With r2SCAN meta-GGA, we obtain for La2Ga3Al3 (Pm) an average atomic basin volume of lanthanum from Bader analysis of 23.8 Å³, an average atomic basin volume of gallium from Bader analysis of 23.5 Å³ and an average atomic basin volume of aluminum from Bader analysis of 19.2 Å³. Calculations on Ca$_{3}$Ni$_{4}$Ga$_{7}$ (C2/m) with r2SCAN meta-GGA yield a Ni 3d electron count per atom (filled states) of 9.0, a band center ε_3d − E$_{F}$ of occupied Ni states of -1.76 eV, a Ga 4s electron count per atom (filled states) of 1.3, a band center ε_4s − E$_{F}$ of occupied Ga states of -6.46 eV, a Ga 4p electron count per atom (filled states) of 2.4 and a band center ε_4p − E$_{F}$ of occupied Ga states of -3.10 eV. Calculations on Ho2Al (Pnma) with r2SCAN meta-GGA (remark: 4f levels left out) yield a computed band gap of 0.00 eV. With HSE06 hybrid DFT, we obtain for Sr2YRhO6 (Fm-3m) a computed minimum direct band gap of 1.19 eV. With HSE06 hybrid DFT, we obtain for wurtzite cadmium selenide a net magnetization of 0.00 Bohr magnetons per atom. Calculations on matlockite-type SrClF (P4/nmm) with r2SCAN meta-GGA yield a lattice vibrational free energy at 50 K of 33 meV atom⁻¹, a lattice vibrational free energy at 100 K of 30 meV atom⁻¹, a lattice vibrational free energy at 200 K of 13 meV atom⁻¹, a lattice vibrational free energy at 298 K of -15 meV atom⁻¹, a lattice vibrational free energy at 600 K of -143 meV atom⁻¹ and a lattice vibrational free energy at 1000 K of -372 meV atom⁻¹. With DFT (PBEsol), we obtain for HfMn$_{2}$Al$_{5}$ (I4/mmm) a spin-resolved plasma frequency (majority channel) of 2.2 eV, a majority-spin density of states at the Fermi level of 0.21 per eV per atom, an electron-phonon coupling strength in the majority-spin channel of 0.21, a majority-spin transport electron-phonon coupling constant of 0.21, a plasma frequency of the minority-spin carriers of 2.4 eV and a minority-spin density of states at the Fermi level of 0.22 per eV per atom. With r2SCAN meta-GGA, we obtain for Ca4ZrTa3N8 (R-3m) an EFG V$_{zz}$ (Zr) of 1.79 ×10²¹ V/m², a Zr-site field-gradient asymmetry parameter of 0.00, a magnitude of the Zr quadrupole coupling constant of 7.61 MHz, a position of the highest-frequency peak in the zirconium NQR spectrum of 2.28 MHz, an EFG V$_{zz}$ (Ta) of 5.24 ×10²¹ V/m² and a Ta-site field-gradient asymmetry parameter of 0.22. With r2SCAN meta-GGA, we obtain for CuSbTe (I4$_{1}$md) a shear elastic modulus of 21 GPa and a Young's modulus of elasticity of 55 GPa. With r2SCAN meta-GGA, we obtain for Ca$_{2}$Ru$_{3}$CuGe$_{4}$ (P$\bar{4}$m2) a Ca 3d projected DOS at the Fermi level (states/eV per Ca atom) of 0.26, a Ru 4d projected DOS at the Fermi level (states/eV per Ru atom) of 1.05, a Cu 3d projected DOS at the Fermi level (states/eV per Cu atom) of 0.20, a Ge 4s projected DOS at the Fermi level (states/eV per Ge atom) of 0.041 and a Ge 4p projected DOS at the Fermi level (states/eV per Ge atom) of 0.29. Calculations on GaB2 (P6/mmm) with HSE06 hybrid DFT yield a density of electronic states g(E) within roughly 0.2 eV on either side of the Fermi level of 0.133 states/eV per atom. With r2SCAN+rVV10, we obtain for InSn$_{5}$Sb$_{6}$ (P3m1) an average interband ε$_{2}$ from 800 to 2500 nm of 100.2, an average C$_{abs}$/V of a small sphere in water (λ = 700–1350 nm) of 1.6 μm² per μm³ and an average C$_{abs}$/V of a small sphere in water (λ = 400–700 nm) of 6.1 μm² per μm³. Calculations on C$_{8}$H$_{12}$N$_{2}$O$_{8}$Zn (P2$_{1}$/c) with HSE06 hybrid DFT yield a computed minimum direct band gap of 3.10 eV and a computed band gap in the presence of spin-orbit coupling of 3.10 eV. With r2SCAN meta-GGA, we obtain for Pd8Bi2S (Immm) an average net Bader charge per Pd atom of -0.11 e, an average net Bader charge per Bi atom of 0.60 e and an average net Bader charge per S atom of -0.33 e. With r2SCAN meta-GGA, we obtain for CuBe$_{2}$GaSe$_{4}$ (I$\bar{4}$2m) an electron Fröhlich coupling constant of 0.419, an electron polaron binding energy E$_{p}$ of 19 meV, an effective mass of the electron polaron of 0.49 m_0, a valence-band Fröhlich constant of 0.514, a hole polaron stabilization energy of 24 meV and a polaron-renormalized hole effective mass of 0.69 m_0. Calculations on BaYAu2Ge2 (P-3m1) with r2SCAN meta-GGA yield a shear elastic modulus of 32.4 GPa, a Young's modulus of elasticity of 84.3 GPa, a Poisson's ratio (μ) of 0.30, a calculated density of 8.71 g/cm^3, a B of 65.4 GPa and an elastic anisotropy (universal index) of 1.1.